Simulation summary

Within HSE06, tetragonal Mn3YSr2O8 in No. 123 is found to have a theoretical band gap of 0.00 eV.
Within r2SCAN, Ti2CrIr5 in Pbam is found to have a theoretical band gap of 0.00 eV.
Au2InGaTe4 in P1 was studied in CAM-B3LYP, where its theoretical band gap equals 3.05 eV.
orthorhombic Hg3Se2Te in No. 44 (constrained to the Cd3Se2Te lattice) was studied in HSE06, where its theoretical band gap equals 0.00 eV.
orthorhombic PdPbKF6 in No. 74 was studied in HSE06, where its theoretical band gap equals 3.08 eV.
tetragonal Ba5Si3F in No. 140 was studied in HSE06, where its theoretical band gap equals 0.00 eV.
A (110) slab of cubic Sn6GaBa2 in No. 225 (14.4 Å slab) was studied in HSE06, where its theoretical band gap equals 0.00 eV.
tetragonal Ga2In3As5 in No. 119 (constrained to the In3Ga2Sb5 lattice) was studied in HSE06, where its theoretical band gap equals 0.00 eV.